crystal	symmetry	method	harmonic heat capacity per volume at 298 K by PBEsol [MJ/(m³·K)]
EuTaN₂	No. 166	derived from our DFT code (r2SCAN) and from harmonic phonons (PBEsol)	2.62
LiSmSiO₄	No. 82	derived from VASP (r2SCAN) and from harmonic phonons (PBEsol)	2.48
MnPu₂N₃	No. 71	derived from our DFT code (r2SCAN) and from harmonic phonons (PBEsol)	2.58